| compound | space group | case | functional | result |
|---|---|---|---|---|
| ordered Sr0.5Ca0.5O | R-3m | - | PET-OMat-S (machine-learned potential) | lowest optical phonon at the zone centre (negative if imaginary) 130.8 cm⁻¹; mean lattice thermal conductivity at 300 K 6.724 W/(m K); lattice thermal conductivity across the c axis at 300 K 6.770 W/(m K); lattice thermal conductivity along the c axis at 300 K 6.631 W/(m K); mean lattice thermal conductivity at 300 K with a single isotope of each element 6.755 W/(m K) |
| ZrPd2O6 | P-31m | +1% uniaxial strain along [1-100], other dimensions held | DFT (PBEsol) | lowest optical phonon at the zone centre (negative if imaginary) 191.6 cm⁻¹ |